First-principles data

HSE06 hybrid DFT gives TlFeO3 (Pnma) a total spin moment of 0.00 μB/formula unit. GGA-PBEsol predicts that copper(II) hexafluorotitanate (CuTiF6) (I4/m) (remark: another spin order may be lower) has a total spin moment of 1.00 μB/formula unit. r2SCAN meta-GGA gives Mn5Co6Cd (Cmmm) (remark: another spin order may be lower) a total spin moment of 21.56 μB/formula unit. r2SCAN+rVV10 predicts that sulvanite-type Cu3VTe4 (P-43m) has a total spin moment of 0.00 μB/formula unit. r2SCAN meta-GGA gives KAgCoO2 (P-1) a total spin moment of 0.5 μB/formula unit. r2SCAN meta-GGA gives Co3InSn2 (P6/mmm) a total spin moment of 0.00 μB/formula unit. r2SCAN meta-GGA predicts that CuScSeS (C2/m) has a total spin moment of 0.00 μB/formula unit. r2SCAN meta-GGA predicts that TiNi3 (R-3m) has a total spin moment of 0.00 μB/formula unit. r2SCAN meta-GGA gives Cs2MgBr4 (P21/m) a total spin moment of 0.00 μB/formula unit. r2SCAN meta-GGA predicts that Fe4CoPd3 (P4/mmm) (remark: another spin order may be lower) has a total spin moment of 15.27 μB/formula unit. r2SCAN+rVV10 predicts that LiMgCl3 (R3) has a total spin moment of 0.00 μB/formula unit. r2SCAN meta-GGA predicts that BaMg2O3 (Cmc21) has a total spin moment of 0.00 μB/formula unit. r2SCAN+rVV10 predicts that TlPb2YTe4 (P2/m) has a total spin moment of 0.00 μB/formula unit. r2SCAN+rVV10 gives CsAu2 (Pmma) a total spin moment of 0.00 μB/formula unit. r2SCAN+U predicts that RbVBP2O8(OH) (P21/c) has a total spin moment of 2.00 μB/formula unit. HSE06 hybrid DFT gives YSc(BO3)2 (R-3) a total spin moment of 0.00 μB/formula unit. r2SCAN+rVV10 gives Fe4Te3Se (Cmm2) a total spin moment of 0.00 μB/formula unit. r2SCAN meta-GGA predicts that Ir3Pd13Sb16 (P2/m) has a total spin moment of 0.00 μB/formula unit. r2SCAN+rVV10 gives Pd2SeS (P42) a total spin moment of 0.00 μB/formula unit. r2SCAN+rVV10 gives AuSiNS (P21/c) a total spin moment of 0.00 μB/formula unit. r2SCAN meta-GGA predicts that MnCu4Zn7 (P-1) has a total spin moment of 0.00 μB/formula unit. r2SCAN meta-GGA predicts that Mg3Ga2Al2B8 (P-3m1) has a total spin moment of 0.00 μB/formula unit. r2SCAN meta-GGA predicts that Ag2RhF8 (C2/m) has a total spin moment of 0.00 μB/formula unit. r2SCAN meta-GGA gives V3S (P42/nbc) a total spin moment of 0.00 μB/formula unit. LAK predicts that NaCaAgO2 (I4mm) has a total spin moment of 0.00 μB/formula unit. r2SCAN+rVV10 gives Hf2In5 (P4/mbm) a total spin moment of 0.00 μB/formula unit. r2SCAN meta-GGA predicts that TlP (F-43m) has a total spin moment of 0.00 μB/formula unit. r2SCAN meta-GGA predicts that TlCuIn2Se4 (R3m) has a total spin moment of 0.00 μB/formula unit. GGA-PBE predicts that Mo3Ru4NiB2 (P4/mbm) has a total spin moment of 0.00 μB/formula unit. r2SCAN meta-GGA predicts that Zr2Al4C5 (R-3m) has a total spin moment of 0.00 μB/formula unit. GGA-PBEsol predicts that Sr4ZnCuO6 (C2/m) (remark: another spin order may be lower) has a total spin moment of 1.00 μB/formula unit. r2SCAN0 gives B2 magnesium oxide a total spin moment of 0.00 μB/formula unit.